Computed values

| formula | space group | theory | result |
|---|---|---|---|
| monoclinic PdCr$_2$Ta$_4$Se$_{12}$ | C2/m | r2SCAN+rVV10 | (ρλ)_max (worst transport axis) 295 ×10⁻¹⁶ Ω m²; current spin polarization -36 % |
| orthorhombic Rh$_2$PtSb | Immm | r2SCAN meta-GGA | (ρλ)_max (worst transport axis) 11.3 ×10⁻¹⁶ Ω m² |
| hexagonal Y$_3$Mg$_3$IrPd$_2$ | P$\bar{6}$2m | r2SCAN meta-GGA | (ρλ)_max (worst transport axis) 34.3 ×10⁻¹⁶ Ω m² |
| orthorhombic Nb$_6$Mo$_5$Ga | Immm | r2SCAN meta-GGA | (ρλ)_max (worst transport axis) 14.7 ×10⁻¹⁶ Ω m² |
| tetragonal Y$_3$Cu$_2$In | P4/mmm | r2SCAN meta-GGA | (ρλ)_max (worst transport axis) 16.8 ×10⁻¹⁶ Ω m² |
| tetragonal SrPt$_2$SbAs | P4/nmm | r2SCAN meta-GGA | (ρλ)_max (worst transport axis) 53.4 ×10⁻¹⁶ Ω m² |
| orthorhombic BaCaZn$_3$ | Cmcm | r2SCAN meta-GGA | (ρλ)_max (worst transport axis) 22.3 ×10⁻¹⁶ Ω m² |
| tetragonal CrAl$_4$ | I4/m | r2SCAN meta-GGA | (ρλ)_max (worst transport axis) 16.5 ×10⁻¹⁶ Ω m² |